DFT results

Task: estimate the r²SCAN+rVV10 result for monoclinic Sn<sub>3</sub>O<sub>4</sub> (space group P2<sub>1</sub>/c, #14) (under biaxial strain of +3.6% in the (100) plane, other dimensions fixed).
Answer: lowest optical phonon at the zone centre (negative if imaginary) 73.81 cm⁻¹

Task: estimate the DFT-PBEsol result for tetragonal Li<sub>2</sub>PbGeS<sub>4</sub> (space group I-42m, #121).
Answer: lowest optical phonon at the zone centre (negative if imaginary) 40.72 cm⁻¹, mean lattice thermal conductivity at 300 K 0.902 W/(m K), lattice thermal conductivity across the c axis at 300 K 0.971 W/(m K), lattice thermal conductivity along the c axis at 300 K 0.766 W/(m K) and mean lattice thermal conductivity at 300 K with a single isotope of each element 0.914 W/(m K)

Task: estimate the DFT (LDA) result for tetragonal ordered Si<sub>0.125</sub>Ge<sub>0.875</sub> (space group P-4m2, #115) (under 2 GPa).
Answer: lowest optical phonon at the zone centre (negative if imaginary) 66.16 cm⁻¹

Task: estimate the r²SCAN+D3(BJ) result for trigonal ZrPt<sub>2</sub>S<sub>2</sub>Se<sub>4</sub> (space group P3m1, #156).
Answer: lowest optical phonon at the zone centre (negative if imaginary) 24.36 cm⁻¹

Q: What does DFT-PBEsol give for GaPS2Se2 (space group C2, No. 5) (lattice fixed to that of InPS2Se2)?
A: The lowest optical phonon at the zone centre (negative if imaginary) is 50.79 cm⁻¹, the mean electronic relative permittivity is 6.305 and the long-wavelength refractive index (mean over directions) is 2.511.

Q: What does PBE0 give for HgSiF6 (space group R-3) (on the lattice of HgGeF6)?
A: The lowest optical phonon at the zone centre (negative if imaginary) is 68.71 cm⁻¹.

Q: What does SevenNet-0 (machine-learned potential) give for tetragonal ordered MgS<sub>0.8</sub>Te<sub>0.2</sub> (space group I-4m2, #119) (under biaxial strain of +2.25% in the (001) plane, other dimensions fixed)?
A: The lowest optical phonon at the zone centre (negative if imaginary) is 57.38 cm⁻¹.

Q: What does PET-OMAD-S (machine-learned potential) give for V4Al3 (space group I4/mmm)?
A: The lowest optical phonon at the zone centre (negative if imaginary) is 134.1 cm⁻¹.

Q: What does DFT (r2SCAN) give for monoclinic BaSr<sub>2</sub>NiO<sub>4</sub> (space group C2/c, #15) (under 7.5 GPa)?
A: The lowest optical phonon at the zone centre (negative if imaginary) is -194.8 cm⁻¹.

Q: What does DFT-PBEsol give for TiNbTa4 (space group F-43m) (on the lattice of TiNbCr4)?
A: The lowest optical phonon at the zone centre (negative if imaginary) is 34.76 cm⁻¹.

Q: What does DFT (LDA) give for tetragonal Mg<sub>5</sub>Au (space group P4/mmm, #123)?
A: The lowest optical phonon at the zone centre (negative if imaginary) is 76.72 cm⁻¹.

Task: estimate the SevenNet-l3i5+D3(BJ) (machine-learned potential) result for trigonal Sn<sub>4</sub>TiS<sub>4</sub>Se<sub>6</sub> (space group P3m1, #156) (under biaxial strain of +0.75% in the (0001) plane).
Answer: lowest optical phonon at the zone centre (negative if imaginary) 13.95 cm⁻¹

Q: What does DFT (r2SCAN) give for tetragonal Sc<sub>2</sub>CrN<sub>3</sub> (space group I4/mmm, #139) (remark: not the ground state)?
A: The lowest optical phonon at the zone centre (negative if imaginary) is 117.8 cm⁻¹.

Task: estimate the MACE-MPA-0 (machine-learned potential) result for cubic NbFe<sub>4</sub>Pd (space group F-43m, #216).
Answer: lowest optical phonon at the zone centre (negative if imaginary) 129.7 cm⁻¹

Q: What does DFT-PBEsol give for tetragonal La<sub>2</sub>NbAsO<sub>8</sub> (space group I-4m2, #119) (under biaxial strain of +2% in the (100) plane, other dimensions fixed)?
A: The lowest optical phonon at the zone centre (negative if imaginary) is 96.25 cm⁻¹, the mean electronic relative permittivity is 3.833 and the long-wavelength refractive index (mean over directions) is 1.958.

Q: What does GFN1-xTB (tight binding) give for monoclinic Be<sub>3</sub>ZnSeTe<sub>3</sub> (space group Pm, #6)?
A: The lowest optical phonon at the zone centre (negative if imaginary) is 63.28 cm⁻¹.

Q: What does HSEsol give for tetragonal rutile VO<sub>2</sub> (remark: doubtful: the result may have an error that comes from the set-up or the analysis)?
A: The lowest optical phonon at the zone centre (negative if imaginary) is -420.0 cm⁻¹.

Q: What does DFT-PBEsol give for cubic TiTaVRh (space group F-43m, #216)?
A: The lowest optical phonon at the zone centre (negative if imaginary) is 179.6 cm⁻¹, the electron-phonon coupling constant λ is 0.347 and the electrons' mean free path at 300 K is 6.817 nm.

Task: estimate the CAM-B3LYP result for orthorhombic CsCa<sub>2</sub>TaO<sub>5</sub> (space group Immm, #71).
Answer: lowest optical phonon at the zone centre (negative if imaginary) 88.63 cm⁻¹

Q: What does rVV10 give for trigonal Sn<sub>2</sub>S<sub>2</sub>SeTe (space group P3m1, #156)?
A: The lowest optical phonon at the zone centre (negative if imaginary) is 24.17 cm⁻¹.

Q: What does MACE-MPA-0 (machine-learned potential) give for orthorhombic Ti<sub>4</sub>Ta<sub>4</sub>SiGe<sub>3</sub> (space group Amm2, #38)?
A: The lowest optical phonon at the zone centre (negative if imaginary) is -51.20 cm⁻¹.

Task: estimate the DFT-PBEsol result for orthorhombic TiMnMo (space group Imma, #74).
Answer: lowest optical phonon at the zone centre (negative if imaginary) 129.0 cm⁻¹

Task: estimate the DFT-PBEsol result for Co3Pt4Cu5 (space group P3m1).
Answer: lowest optical phonon at the zone centre (negative if imaginary) 22.07 cm⁻¹

Q: What does DFT-PBEsol give for tetragonal TiRu<sub>2</sub>Ge (space group P4/mmm, #123)?
A: The lowest optical phonon at the zone centre (negative if imaginary) is 162.7 cm⁻¹, the mean linear thermal expansion coefficient at 300 K is 7.568 10⁻⁶/K and the mean Grüneisen parameter at 300 K is 2.016.

Q: What does hybrid DFT (HSE06) give for rhombohedral LaLiSTe (space group R-3m, #166) (under biaxial strain of +1.5% in the (10-10) plane)?
A: The lowest optical phonon at the zone centre (negative if imaginary) is 52.58 cm⁻¹.

Task: estimate the MACE-MPA-0 (machine-learned potential) result for tetragonal Mg<sub>3</sub>Ag<sub>2</sub>In (space group P4/mmm, #123).
Answer: lowest optical phonon at the zone centre (negative if imaginary) 60.53 cm⁻¹

Q: What does SevenNet-0 (machine-learned potential) give for tetragonal TiTaNiGa<sub>5</sub> (space group P4/mmm, #123)?
A: The lowest optical phonon at the zone centre (negative if imaginary) is -107.2 cm⁻¹.

Q: What does SevenNet-0 (machine-learned potential) give for Heusler MnRu<sub>2</sub>Sb?
A: The lowest optical phonon at the zone centre (negative if imaginary) is 44.13 cm⁻¹.

Task: estimate the PET-MAD-S 1.6+D3(BJ) (machine-learned potential) result for monoclinic Zr<sub>2</sub>PbGeS<sub>6</sub>Se<sub>2</sub> (space group Cm, #8) (under biaxial strain of +0.5% in the (100) plane).
Answer: lowest optical phonon at the zone centre (negative if imaginary) 31.11 cm⁻¹

Task: estimate the PET-MAD-S 1.6 (machine-learned potential) result for MgIn2S4 (space group P-42m) (on the lattice of MgIn2Se4).
Answer: lowest optical phonon at the zone centre (negative if imaginary) 73.29 cm⁻¹

Q: What does DFT (r2SCAN) give for tetragonal MgCu<sub>2</sub>HfTe<sub>4</sub> (space group I-42m, #121) (under biaxial strain of -2% in the (001) plane)?
A: The lowest optical phonon at the zone centre (negative if imaginary) is 44.18 cm⁻¹.

Task: estimate the SevenNet-0 (machine-learned potential) result for tetragonal LaIr<sub>2</sub>B<sub>2</sub>N (space group I4/mmm, #139) (uniaxial ε_[001] = +1.6%, ε<sub>⊥</sub> = 0).
Answer: lowest optical phonon at the zone centre (negative if imaginary) 62.89 cm⁻¹